Crystal & Space group & Case & Functional & Remark & Result & measured \\
\hline
sodium scandium hafnium oxide (NaScHf$_2$O$_6$) & Pmm2, no. 25 & - & PBEsol & doubtful & hole mass (harmonic mean over directions) 1.814 m_e & - \\
HfTiO$_4$ (hafnium titanate) & Pnc2, no. 30 & +2.4% biaxial strain in the (001) plane, other dimensions held & PBE & - & hole mass (harmonic mean over directions) 1.506 m_e; energy relative to the unstrained cell 17.65 meV/atom; mean in-plane stress, positive in tension 10.13 GPa & - \\
SiGe & C2/m, no. 12 & -0.75% biaxial strain in the (100) plane & GFN1-xTB (tight binding) & - & hole mass (harmonic mean over directions) 0.175 m_e; energy relative to the unstrained cell 1.239 meV/atom; mean in-plane stress, positive in tension -1.156 GPa & - \\
zinc-blende ZnS & F$\bar{4}$3m, no. 216 & -3% uniaxial strain along [001] & TASK & - & hole mass (harmonic mean over directions) 0.474 m_e & unstrained ZnS (zincblende, F-43m): hole mass = 0.59 m_e (300 K) \\